First-principles data

LiBeSb (F-43m) was studied in DD-r²SCANH with spin-orbit coupling, where its excess of the least direct gap over the band gap by DD-r2SCANH equals 1.00 eV.
Within r²SCAN+U+rVV10, CsCoCl3 (cesium cobalt chloride) (P63/mmc, No. 194) is found to have a spin polarisation of a current along its best direction of 0.0 %, a largest altermagnetic splitting of 0.00 eV, a mean altermagnetic splitting of 0.000 eV and a lead of the best altermagnetic order over the best other of -0.2 meV per magnetic atom.
Within DFT (PBEsol), AlB2-type NbB2 (+2% uniaxial strain along [11-20], other dimensions held) (remark: without LO-TO splitting) is found to have a highest zone-center phonon frequency of 794 cm-1.
Within DFT (PBEsol), LaInGe (lanthanum indium germanide) (P63/mmc, No. 194) is found to have an elastic Debye temperature of 244.1 K.
Within PBE+D3(BJ), a two-dimensional crystal of GaInSeTe (R3m, No. 160) (3 layers) (remark: doubtful) is found to have a surface electron affinity of 5.04 eV.
wurtz-stannite CdAg2GeS4 was studied in r2SCAN meta-GGA, where its volume equals 23.0 Å³/atom.
Within r2SCAN meta-GGA, Ta4AlB4 (tantalum aluminum boride) (Immm, No. 71) (no spin) is found to have a formation energy of -0.67 eV/atom.
Within MACE-MPA-0 (machine-learned potential), HfSiC2 (R3m, No. 160) is found to have a formation energy of 0.08 eV/atom.